{"formula": "Ga2Te3", "sg": "Cc", "xc": "r2SCAN and r2SCAN+rVV10", "remark": "signs depend on the cell's orientation", "Pockels coefficient r33 [pm/V]": -14.1, "Pockels coefficient r21 [pm/V]": -5.73, "Pockels coefficient r62 [pm/V]": -5.39, "Pockels coefficient r23 [pm/V]": 4.57, "Pockels coefficient r42 [pm/V]": 3.80, "Pockels coefficient r11 [pm/V]": 3.78}
{"formula": "orthorhombic Li2GeO3", "sg": "Cmc2_1, no. 36", "xc": "r²SCAN", "remark": "signs depend on the cell's orientation", "Pockels coefficient r33 [pm/V]": 1.83, "Pockels coefficient r42 [pm/V]": -0.58, "Pockels coefficient r13 [pm/V]": 0.20, "Pockels coefficient r23 [pm/V]": -0.14, "Pockels coefficient r51 [pm/V]": -0.07}
{"formula": "orthorhombic IO2F", "sg": "P2_12_12_1, no. 19", "xc": "r2SCAN and r2SCAN+rVV10", "remark": "signs depend on the cell's orientation", "Pockels coefficient r63 [pm/V]": 9.44, "Pockels coefficient r52 [pm/V]": 8.61, "Pockels coefficient r41 [pm/V]": 5.75}
{"formula": "tetragonal CaLa2S4", "sg": "I-42d, no. 122", "xc": "r²SCAN", "remark": "signs depend on the cell's orientation", "Pockels coefficient r41 [pm/V]": -0.74, "Pockels coefficient r63 [pm/V]": -0.70}